First-principles data

According to PBEsol+DMFT at 600 K, paramagnetic, IrVO5 (space group C2/c) has a DMFT mass enhancement of 1.00, a coefficient of the T-linear electronic heat capacity per formula unit in DMFT of 2.7 mJ/(mol K²), a maximum root-mean-square z component of the instantaneous local moment in DMFT of 1.48 μB, a max. long-lived local moment mz (DMFT, PM phase) of 0.03 μB and a paramagnetic DFT+DMFT gap of 0.0 eV.
At the PBEsol+DMFT at 600 K, paramagnetic level, Ba2NbO4 (space group I4/mmm) shows a DMFT mass enhancement of 1.47, a coefficient of the T-linear electronic heat capacity per formula unit in DMFT of 13.5 mJ/(mol K²), a maximum root-mean-square z component of the instantaneous local moment in DMFT of 1.48 μB, a max. long-lived local moment mz (DMFT, PM phase) of 0.40 μB and an energy gap from paramagnetic DMFT of 0.0 eV.
According to PBEsol+DMFT at 600 K, paramagnetic, Ta₃NaN₅ (space group Cmcm) has a DMFT mass enhancement of 1.07, a coefficient of the T-linear electronic heat capacity per formula unit in DMFT of 6.0 mJ/(mol K²), a DMFT instantaneous local magnetic moment of 1.462 μB, a DMFT persistent local moment of 0.09 μB and an energy gap from paramagnetic DMFT of 0.0 eV.